{"compound": "monoclinic Ag1 In1 S1 Se1", "space_group": "Cc", "system": "V_S^{×} center, S-rich conditions", "method": "r2SCAN+rVV10", "unrelaxed formation energy [eV]": 3.28, "change of net moment [μB]": 0.0}
{"compound": "tetragonal B1 Fe5 Si2", "space_group": "I4/mcm", "system": "V_B^{×} center, B-rich conditions", "method": "DFT (r2SCAN)", "unrelaxed formation energy [eV]": 1.53, "change of net moment [μB]": 0.0}
{"compound": "cubic Cd3 Mg1 Se4", "space_group": "P-43m", "system": "V_Se^{×} center, Se-rich conditions", "method": "r2SCAN+rVV10", "unrelaxed formation energy [eV]": 4.06, "change of net moment [μB]": 0.0}
{"compound": "α′-Ag3In", "space_group": "Pm-3m", "system": "V_Ag^{×} center, Ag-rich conditions", "method": "DFT (r2SCAN)", "unrelaxed formation energy [eV]": 0.59, "change of net moment [μB]": 0.0}
{"compound": "TiAl3-type TaPd3", "system": "V_Pd^{×} center, Wyckoff position 2b (0, 0, 0.5), in the Pd-rich limit", "method": "DFT (r2SCAN)", "unrelaxed formation energy [eV]": 2.08, "change of net moment [μB]": 0.0}
{"compound": "cubic Ag1 Co2 S4", "space_group": "Fd-3m", "system": "V_Co^{×} center, Co-rich conditions", "method": "DFT (r2SCAN)", "remark": "ends as S on Co's site beside a vacancy of S", "unrelaxed formation energy [eV]": 4.01, "change of net moment [μB]": 0.0}
{"compound": "α-SnS", "space_group": "Pnma", "system": "neutral S vacancy, S-rich", "method": "r2SCAN+rVV10", "unrelaxed formation energy [eV]": 2.77, "change of net moment [μB]": 0.0}
{"compound": "tetragonal Al2 As1 Sb1", "space_group": "I-42d", "system": "V_As^{×} center, As-rich conditions", "method": "r2SCAN+rVV10", "unrelaxed formation energy [eV]": 4.81, "change of net moment [μB]": 1}
{"compound": "orthorhombic B6 Ho2 Ru1", "space_group": "Pbam", "system": "V_Ho^{×} center, Wyckoff site 4g, x = 0.06, y = 0.13, z = 0, holmium-rich environment", "method": "DFT (r2SCAN)", "unrelaxed formation energy [eV]": 4.89, "change of net moment without 4f moments [μB]": 0.0}
{"compound": "L12 Mn3Ir", "space_group": "Pm-3m", "system": "V_Mn^{×} center, Mn-rich conditions", "method": "DFT (r2SCAN)", "unrelaxed formation energy [eV]": 2.23, "change of net moment [μB]": -3.5}
{"compound": "monoclinic Mg1 O1 Sc4", "space_group": "C2/c", "system": "V_O^{×} center, O-rich conditions", "method": "DFT (r2SCAN)", "unrelaxed formation energy [eV]": 6.56, "change of net moment [μB]": -0.8}
{"compound": "orthorhombic B1 Ba1 Bi1 O4", "space_group": "Pnma", "system": "V_O^{×} center, Wyckoff position 4c at (0.42, 0.25, 0.58), O-rich limit", "method": "DFT (r2SCAN)", "unrelaxed formation energy [eV]": 3.70, "change of net moment [μB]": 0.0}
{"compound": "orthorhombic Ga2 Ge1 O4", "space_group": "Ama2", "system": "V_O^{×} center, 4a site (0, 0, 0.11), O-rich conditions", "method": "DFT (r2SCAN)", "unrelaxed formation energy [eV]": 4.47, "change of net moment [μB]": 0.0}
{"compound": "YAg2", "space_group": "I4/mmm", "system": "neutral Y vacancy, Y-rich", "method": "DFT (r2SCAN)", "unrelaxed formation energy [eV]": 2.87, "change of net moment [μB]": 0.0}
{"compound": "cubic Ga1 Mo4 Se4 Te4", "space_group": "F-43m", "system": "V_Se^{×} center, Se-rich conditions", "method": "DFT (r2SCAN)", "unrelaxed formation energy [eV]": 4.13, "change of net moment [μB]": 0.0}
{"compound": "BaSc2Si3O10", "space_group": "P21/m", "system": "neutral Ba vacancy, Ba-rich", "method": "DFT (r2SCAN)", "unrelaxed formation energy [eV]": 11.89, "change of net moment [μB]": 2}
{"compound": "tetragonal B2 Fe1 W2", "space_group": "P4/mbm", "system": "V_Fe^{×} center, Fe-rich conditions", "method": "DFT (r2SCAN)", "unrelaxed formation energy [eV]": 1.90, "change of net moment [μB]": 2.7}
{"compound": "orthorhombic Ge4 Hf3 Ni4", "space_group": "Immm", "system": "V_Ni^{×} center, Ni-rich conditions", "method": "DFT (r2SCAN)", "unrelaxed formation energy [eV]": 1.47, "change of net moment [μB]": 0.0}
{"compound": "tetragonal barium magnesium disilicate (Ba2MgSi2O7)", "space_group": "P-42_1m", "system": "V_O^{×} center, Wyckoff 4e, x = 0.36, y = 0.86, z = 0.75, oxygen-rich growth conditions", "method": "DFT (r2SCAN)", "unrelaxed formation energy [eV]": 6.19, "change of net moment [μB]": 0.0}
{"compound": "monoclinic Ni1 Pd3 Si4", "space_group": "P2_1/m", "system": "V_Si^{×} center, Wyckoff 2e, x = 0.18, y = 0.25, z = 0.46, silicon-rich growth conditions", "method": "DFT (r2SCAN)", "unrelaxed formation energy [eV]": 0.82, "change of net moment [μB]": 0.0}
{"compound": "orthorhombic Ca1 Ge1", "space_group": "Cmcm", "system": "V_Ge^{×} center, Ge-rich conditions", "method": "DFT (r2SCAN)", "unrelaxed formation energy [eV]": 2.06}
{"compound": "cubic Be3 Se4 Zn1", "space_group": "P-43m", "system": "V_Se^{×} center, Se-rich conditions", "method": "DFT (r2SCAN)", "unrelaxed formation energy [eV]": 5.17, "change of net moment [μB]": 0.0}
{"compound": "orthorhombic Gd2 O5 Ti1", "space_group": "Pnma", "system": "V_Gd^{×} center, Wyckoff position 4c at (0.11, 0.25, 0.22), Gd-rich limit", "method": "DFT (r2SCAN)", "unrelaxed formation energy [eV]": 15.61, "change of net moment [μB]": 6}
{"compound": "NaNbCl6", "space_group": "P21/c", "system": "neutral Nb vacancy, Nb-rich", "method": "r2SCAN+rVV10", "unrelaxed formation energy [eV]": 14.13, "change of net moment [μB]": 1}
{"compound": "tetragonal B2 Ge1 Ir5 Mg2", "space_group": "P4/mbm", "system": "V_B^{×} center, B-rich conditions", "method": "DFT (r2SCAN)", "unrelaxed formation energy [eV]": 1.63, "change of net moment [μB]": 0.0}
{"compound": "cubic cobalt disulfide (CoS2)", "space_group": "Pa-3", "system": "V_S^{×} center, S-rich conditions", "method": "DFT (r2SCAN)", "unrelaxed formation energy [eV]": 1.82, "change of net moment [μB]": 0.0}
{"compound": "ScMn6Ge6", "space_group": "P6/mmm", "system": "neutral Ge vacancy, site 2d at 1/3 2/3 0.5, Ge-rich", "method": "DFT (r2SCAN)", "unrelaxed formation energy [eV]": 2.51, "change of net moment [μB]": 2.7}
{"compound": "KP", "space_group": "P212121", "system": "neutral K vacancy, site 4a at 0.17 0.34 0.78, K-rich", "method": "r2SCAN+rVV10", "unrelaxed formation energy [eV]": 1.88}
{"compound": "orthorhombic Al5 B1 O9", "space_group": "Cmc2_1", "system": "V_O^{×} center, Wyckoff position 8b (0.24, 0.19, 0.48), in the O-rich limit", "method": "DFT (r2SCAN)", "unrelaxed formation energy [eV]": 7.17, "change of net moment [μB]": 0.0}
{"compound": "cubic La1 Mg3", "space_group": "Fm-3m", "system": "V_La^{×} center, La-rich conditions", "method": "DFT (r2SCAN)", "unrelaxed formation energy [eV]": 1.93}
{"compound": "LaGa2", "space_group": "P6/mmm", "system": "neutral Ga vacancy, Ga-rich", "method": "DFT (r2SCAN)", "unrelaxed formation energy [eV]": 2.37}
{"compound": "Pt5InSi", "space_group": "P4/mmm", "system": "neutral Si vacancy, Si-rich", "method": "DFT (r2SCAN)", "unrelaxed formation energy [eV]": 4.76, "change of net moment [μB]": 0.0}